| Compound | Symmetry | Functional | Partial DOS of Ag 4d states at EF per eV and Ag atom | Partial DOS of In 5s states at EF per eV and In atom | Partial DOS of In 5p states at EF per eV and In atom |
|---|---|---|---|---|---|
| tetragonal MgAg9In2 | P4/mmm, No. 123 | r²SCAN | 0.038 | 0.092 | 0.56 |